Computed values

compound; space group; case; method; electronic specific heat coefficient [mJ/(mol K²)]
Pt₅PdCo₆; Immm, no. 71; -; PBEsol+DMFT; 241.7
La₃RhZn₃Sn₂; P-62m, no. 189; -; PBEsol+DMFT; 8.379
VTaP2; Imm2; on the lattice of VMoP2; PBEsol+DMFT; 1.392
NiAg₃; P6₃/mmc, no. 194; -; PBEsol+DMFT; 10.224
Co2GaGe; Fm-3m; +4.5% biaxial strain in the (001) plane, other dimensions held; PBEsol+DMFT; 20.300
Cr₈N; P4₂/mnm, no. 136; -; PBEsol+DMFT; 30.474
Mn₂Co₂Al₇; C2/m, no. 12; under biaxial strain of -2% in the (001) plane; PBEsol+DMFT; 66.69
(11-20) HfTiN₂ surface; R-3m, no. 166; d_slab = 4.6 Å; PBEsol+DMFT; 6.084
Ru₂Co₄Ag; R3m, no. 160; -; PBEsol+DMFT; 66.521
Ni2Te; Cmcm; +1.5% biaxial strain in the (010) plane; PBEsol+DMFT; 11.967
Hf5TiN5; C2/m; -; PBEsol+DMFT; 9.98
Hf₃FeIr₂; P4/mmm, no. 123; under biaxial strain of -2.4% in the (001) plane; PBEsol+DMFT; 19.896
La₂Ni₄Sb₂CN; C2/m, no. 12; -; PBEsol+DMFT; 20.95
La₂Ir₂Pd; C2/m, no. 12; -; PBEsol+DMFT; 7.795
Ti₂CoPd₂Si₄; P-3m1, no. 164; uniaxial strain ε = +0.8% along [11-20]; PBEsol+DMFT; 20.106
LuNbSi; P4/nmm, no. 129; -; PBEsol+DMFT; 8.622
TiGa2Al3; P-4m2; -; PBEsol+DMFT; 4.824
Ti₆Cd₂P; P-62m, no. 189; -; PBEsol+DMFT; 34.866
TiV₂Ta₃Ge₃; Amm2, no. 38; +4.5% [001]/[100] shear strain; PBEsol+DMFT; 40.095
Ta₂Fe₃Ni₄; C2/m, no. 12; -; PBEsol+DMFT; 80.082
LaRh₂Si₂N; I4/mmm, no. 139; -; PBEsol+DMFT; 4.962
FeNi₃S₄; P-43m, no. 215; +3% biaxial strain in (001), no Poisson relaxation; PBEsol+DMFT; 30.992
Y₂MnCuSi₄; Amm2, no. 38; -; PBEsol+DMFT; 28.120
NiPdSi₄; P4/mmm, no. 123; -; PBEsol+DMFT; 4.506
Pt7Co4; P-1; -; PBEsol+DMFT; 231.4
Ta₃Co; Cmmm, no. 65; 8 GPa; PBEsol+DMFT; 12.080
MgScTiCSn; Pmmm; -; PBEsol+DMFT; 9.190
HfMn2AsP; I4mm; -; PBEsol+DMFT; 12.095
Ta₂Co; I4/mcm, no. 140; +2% biaxial strain in (110), no Poisson relaxation; PBEsol+DMFT; 6.732
V₆SnSb; Pm-3, no. 200; -; PBEsol+DMFT; 23.856
Co₅MoSi₄; P4/mmm, no. 123; -; PBEsol+DMFT; 39.23
anti-CdI2-type dititanium monoxide (Ti2O); P-3m1, no. 164; -; PBEsol+DMFT; 3.030